Formula	Symmetry	Functional	CIELAB lightness L*	Colour parameter a*	b*	C*ab
Mg2Ga4Ge	I4/mmm, no. 139	r2SCAN meta-GGA	86	0.00	-1	1
Mg3Rh4Si	I4/mmm, no. 139	r2SCAN meta-GGA	78	-2	3	3
Mg3Ga4Al2	C2/m	r2SCAN meta-GGA	85	-3	-4	5
PdCuAg2	P4/mmm	r2SCAN meta-GGA	81	2	8	9
CoCrO4	I4_1md, no. 109	r2SCAN+U	51	-2	-11	11
Ba2PtIn	Cm, no. 8	r2SCAN+rVV10	74	-2	17	17
Ag3Bi2SnSe6	C2/m, no. 12	r2SCAN meta-GGA	78	-3	-5	5
YPd4Zn8	I4/mmm, no. 139	r2SCAN meta-GGA	84	0.00	10	10
In3GaBi	P2_1/m, no. 11	r2SCAN+rVV10	91	0.00	-1	1
ScPt3Zn2	P-3m1	r2SCAN meta-GGA	79	4	14	15
Ca7Ni4Sn13	P4/m, no. 83	r2SCAN meta-GGA	78	-1	0.00	1
Li(O2)4	R-3m, no. 166	r2SCAN+rVV10	33	-3	-18	18